Simulation summary

## P63/mmc Ti3Al(10-10) on F-43m GaN(100)
r2SCAN+rVV10 with HSE06 band edges results
remark: this method failed a lab check: a barrier's change between two metals on one substrate
electron barrier: 0.61 eV
hole barrier: 2.40 eV

## film of Fe (110) on rock salt-structured NaCl (110)
r2SCAN+rVV10 with HSE06 band edges results
electron barrier: 2.31 eV

## W<sub>5</sub>Si<sub>3</sub> (110) (I4/mcm)/Th<sub>3</sub>Sb<sub>4</sub> (110) (I-43d) interface
r2SCAN+rVV10 with HSE06 band edges results
remark: this method failed a lab check: a barrier's change between two metals on one substrate
electron barrier: -0.09 eV
hole barrier: 0.22 eV

## 4H-SiC–amorphous Sc<sub>0.6</sub>Sr<sub>0.4</sub>O<sub>0.79</sub>N<sub>0.34</sub> interface
r2SCAN with hybrid band edges results
remark: a learned potential made the glass; this method failed a lab check: barrier for electrons
electron barrier: 0.147 eV

## Fm-3m Ag(110) on Fddd Ag2SeO4(011), fit 2
r2SCAN+rVV10 with HSE06 band edges results
remark: this method failed a lab check: a barrier's change between two metals on one substrate
electron barrier: 0.405 eV
hole barrier: 1.63 eV

## Co(0001) on GeO2(100) (rutile structure)
r2SCAN+rVV10 with HSE06 band edges results
remark: the interface didn't stay intact
electron barrier: 0.28 eV

## PtSi in contact with Si (001), with Y segregation
r2SCAN with HSE06 band edges results
remark: this method failed its lab check
electron barrier: 0.42 eV
hole barrier: 0.70 eV

## Ta<sub>2</sub>Se (001) (P4/nmm)/SrBi<sub>2</sub>Ta<sub>2</sub>O<sub>9</sub> (100) (Cmc2<sub>1</sub>) interface
r2SCAN+rVV10 with HSE06 band edges results
remark: this method failed a lab check: a barrier's change between two metals on one substrate
electron barrier: 0.12 eV
hole barrier: 3.61 eV

## Ir (100) (Fm-3m)/CaS (100) (Fm-3m) interface
r2SCAN+rVV10 with HSE06 band edges results
remark: this method failed a lab check: a barrier's change between two metals on one substrate
electron barrier: 0.933 eV
hole barrier: 2.46 eV

## film of RuAl (110) on HfO<sub>2</sub> (100) (polar orthorhombic hafnia type)
r2SCAN+rVV10 with HSE06 band edges results
electron barrier: 2.14 eV

## interfacial carbon impurity on silicon lattice sites, NiSi(212) on Si(001), 1.69×10¹⁴ per cm²
DFT-r2SCAN results
remark: another sort of site lies lower; an idealized interface; this method failed its lab check
electron barrier: 0.56 eV
hole barrier: 0.22 eV

## HfTe<sub>2</sub>/monolayer GeSe
r2SCAN+rVV10 with HSE06 band edges results
remark: this method failed a lab check: a barrier's change between two contacts, against spectra
electron barrier: 1.576 eV
hole barrier: 0.294 eV

## V (110) (Im-3m)/CuPN<sub>2</sub> (110) (I-42d) interface
r2SCAN+rVV10 with HSE06 band edges results
remark: this method failed a lab check: a barrier's change between two metals on one substrate
electron barrier: 1.59 eV
hole barrier: 1.69 eV

## Zr<sub>2</sub>Cu in contact with InP (001)
r2SCAN with HSE06 band edges results
remark: this method failed its lab check
electron barrier: 0.13 eV
hole barrier: 1.21 eV

## As on the shared Ge/Si sublattice at the interface of C49-TiSi<sub>2</sub>(010) with Si<sub>0.5</sub>Ge<sub>0.5</sub>(001), 1.62×10¹⁴ per cm²
DFT-HSE06 results
remark: an idealized interface; the same calculation in r2SCAN failed its lab check
electron barrier: 0.65 eV
hole barrier: 0.28 eV

## PtGe in contact with SiGe (001)
r2SCAN with HSE06 band edges results
electron barrier: 0.894 eV
hole barrier: 0.140 eV

## K on 4H-SiC(000-1)
r2SCAN with HSE06 band edges results
remark: this method failed its lab check
electron barrier: 3.09 eV
hole barrier: 0.05 eV

## In in contact with Ga<sub>2</sub>AsP (110)
r2SCAN with HSE06 band edges results
remark: this method failed a lab check: a barrier's change between two contacts on one III–V crystal; this method failed a lab check: a barrier's change between two nitrides or other such compounds on Si or Ge
electron barrier: 1.33 eV
hole barrier: 0.48 eV

## GdSi on SiGe(001)
r2SCAN with HSE06 band edges results
remark: 4f levels left out
electron barrier: 0.48 eV
hole barrier: 0.55 eV

## HfIr<sub>3</sub> (111) (Pm-3m)/MoS<sub>2</sub> (0001) (R3m) interface
r2SCAN+rVV10 with HSE06 band edges results
remark: this method failed a lab check: a barrier's change between two metals on one substrate
electron barrier: 0.458 eV
hole barrier: 0.953 eV

## Ti<sub>3</sub>Pt<sub>5</sub> in contact with 3C-SiC (001)
r2SCAN with HSE06 band edges results
remark: this method failed its lab check
electron barrier: 0.65 eV
hole barrier: 1.57 eV

## Ti<sub>3</sub>AlC (110) (Pm-3m)/AlInN<sub>2</sub> (100) (Pmc2<sub>1</sub>) [wurtzite (11-20)] interface
r2SCAN+rVV10 with HSE06 band edges results
remark: this method failed a lab check: a barrier's change between two metals on one substrate
electron barrier: 0.27 eV
hole barrier: 2.24 eV

## TaAs<sub>2</sub> (20-1) (C2/m)/PrN (100) (Fm-3m) interface
r2SCAN+rVV10 with HSE06 band edges results
remark: this method failed a lab check: a barrier's change between two metals on one substrate; 4f levels left out
electron barrier: 0.11 eV
hole barrier: 0.31 eV

## V<sub>3</sub>Sn (100) (Pm-3n)/Bi<sub>2</sub>MgO<sub>6</sub> (100) (P4<sub>2</sub>/mnm) interface
r2SCAN+rVV10 with HSE06 band edges results
remark: this method failed a lab check: a barrier's change between two metals on one substrate
electron barrier: -1.13 eV
hole barrier: 2.20 eV